Task: estimate the r²SCAN+rVV10 result for C6H6BBrO2 (space group #2).
Answer: hole effective mass along [100] 1.6 m0 and hole mass 13° off [011] 34 m0

Task: estimate the r²SCAN+rVV10 result for C17H16INO2 (space group #4).
Answer: mh* along b 4.1 m0

Q: What does r²SCAN+rVV10 give for C4H8CdO6 (space group #14)?
A: The effective mass of holes at 4° to the c-axis is 3.5 m0, the mh* along b is 8.1 m0 and the hole effective mass at 4° from the normal to the bc plane is 16 m0.

Q: What does r²SCAN+rVV10 give for C31H16BF13N2 (space group #1)?
A: The hole mass 23° off [10−1] is 5.1 m0, the hole mass 6° off [111] is 9.7 m0 and the hole mass 18° off [1−11] is 11 m0.

Task: estimate the r2SCAN meta-GGA result for ScRbAs2O7 (space group #14).
Answer: hole effective mass mh* normal to the (001) plane 3.0 m0, mh* along b 8.6 m0 and hole effective mass along [100] 15 m0

Task: estimate the r²SCAN+rVV10 result for EuKPS4 (space group #11).
Answer: mh* along b 20 m0

Q: What does r2SCAN meta-GGA give for AlCsF4 (space group #189)?
A: The mh (∥ ab) is 49 m0 and the effective mass of holes in the c direction is 12 m0.

Q: What does r²SCAN+rVV10 give for C2H6N4O (space group P21/c)?
A: The effective mass of holes at 5° to the c-axis is 2.0 m0, the mh* along b is 6.1 m0 and the hole effective mass at 5° from the normal to the bc plane is 13 m0.

Q: What does r²SCAN+rVV10 give for PrPbRbBr6 (space group #163)?
A: The mh (∥ ab) is 10 m0 and the effective mass of holes in the c direction is 8.8 m0.

Q: What does r²SCAN+rVV10 give for C17H11ClO2 (space group #4)?
A: The effective mass of holes in the c direction is 11 m0, the mh* along b is 21 m0 and the hole effective mass along [100] is 24 m0.

Task: estimate the r²SCAN+rVV10 result for C6H6AgClN4O4 (space group #2).
Answer: effective mass of holes at 16° to the c-axis 2.1 m0, hole effective mass at 18° from the normal to the bc plane 3.0 m0 and effective mass of holes normal to the (010) plane 35 m0

Task: estimate the r2SCAN meta-GGA result for PuScBa2O6 (space group #2).
Answer: effective mass of holes at 17° to the c-axis 2.5 m0 and hole mass 13° off [01−1] 2.7 m0

Task: estimate the r2SCAN meta-GGA result for CoKC4O4 (space group #15).
Answer: mh* along b 8.9 m0 and hole mass 22° off [101] 40 m0

Task: estimate the r2SCAN meta-GGA result for HfTeO5 (space group #15).
Answer: mh* along b 1.6 m0, hole effective mass perpendicular to the bc plane 1.7 m0 and effective mass of holes in the c direction 4.9 m0

Q: What does r2SCAN meta-GGA give for ZnSiF6 (space group #163)?
A: The mh (∥ ab) is 5.7 m0 and the effective mass of holes in the c direction is 5.3 m0.

Task: estimate the r²SCAN+rVV10 result for KHfSe2F (space group P21/m).
Answer: mh* along b 0.15 m0, effective mass of holes in the c direction 3.6 m0 and hole effective mass perpendicular to the bc plane 43 m0

Task: estimate the r2SCAN meta-GGA result for ZnAlBS4 (space group I-4).
Answer: mh (∥ ab) 1.3 m0 and effective mass of holes in the c direction 2.0 m0

Task: estimate the r2SCAN meta-GGA result for PuY2Na3S6 (space group #12).
Answer: hole mass 11° off [10−1] 44 m0

Task: estimate the r2SCAN meta-GGA result for LaBa2TlF8 (space group #119).
Answer: mh (∥ ab) 2.8 m0

Q: What does r²SCAN+rVV10 give for Tl2Cs3I3Br2 (space group #139)?
A: The mh (∥ ab) is 3.1 m0 and the effective mass of holes in the c direction is 2.6 m0.

Q: What does r2SCAN meta-GGA give for Na3Ac2B3O9 (space group #38)?
A: The hole effective mass along [100] is 2.6 m0, the mh* along b is 8.2 m0 and the effective mass of holes in the c direction is 14 m0.

Task: estimate the r²SCAN+rVV10 result for MgTbKBr6 (space group #163).
Answer: mh (∥ ab) 8.8 m0 and effective mass of holes in the c direction 2.2 m0

Q: What does r2SCAN meta-GGA give for NaGe2N3 (space group #36)?
A: The hole effective mass along [100] is 1.7 m0, the effective mass of holes in the c direction is 1.8 m0 and the mh* along b is 6.0 m0.

Q: What does r²SCAN+U give for Ba2MnMoO6 (space group R-3m)?
A: The mh (∥ ab) is 3.6 m0 and the effective mass of holes in the c direction is 8.5 m0.